MnV3Se6 in R3 by r2SCAN -> shortest V–Se distance 2.51 Å, shortest Mn–Se distance 2.54 Å
MnCa$_{4}$N$_{4}$ in P$\bar{1}$ by r2SCAN -> shortest Mn–N distance 1.87 Å, shortest Ca–N distance 2.35 Å
CrCuBaF$_{7}$ in Cc by r2SCAN+U -> shortest Cu–F distance 1.84 Å, shortest Cr–F distance 1.86 Å, shortest Ba–F distance 2.67 Å
Nb$_{2}$CuBa$_{3}$O$_{9}$ in C2/m by r2SCAN+U -> shortest Nb–O distance 1.89 Å, shortest Cu–O distance 2.02 Å, shortest Ba–O distance 2.78 Å
Pd$_{2}$CuBaF$_{8}$ in P$\bar{1}$ by r2SCAN+U -> shortest Cu–F distance 1.88 Å, shortest Pd–F distance 1.96 Å, shortest Ba–F distance 2.61 Å
W$_{4}$NbZr in F$\bar{4}$3m by r2SCAN -> distance between nearest tungsten atoms 2.67 Å, shortest Nb–W distance 3.13 Å, shortest Zr–W distance 3.13 Å
SnHgYb in P6$_{3}$mc by r2SCAN -> shortest Hg–Sn distance 2.89 Å, shortest Yb–Hg distance 3.12 Å
GaCuLa in Pnma by r2SCAN -> shortest Cu–Ga distance 2.54 Å, shortest La–Cu distance 3.03 Å
Au$_{3}$CuSr$_{2}$Ge$_{4}$ in P$\bar{4}$m2 by r2SCAN -> shortest Au–Ge distance 2.56 Å, shortest Cu–Ge distance 2.58 Å, shortest Sr–Ge distance 3.36 Å
BiRhSb in P2$_{1}$/c by r2SCAN -> shortest Rh–Sb distance 2.60 Å, shortest Rh–Bi distance 2.77 Å
RhHfGe in P$\bar{6}$2m by r2SCAN -> shortest Rh–Ge distance 2.52 Å, shortest Hf–Ge distance 2.77 Å
UCd$_{2}$F$_{8}$ in I$\bar{4}$2m by r2SCAN+U -> shortest Cd–F distance 2.17 Å, shortest U–F distance 2.18 Å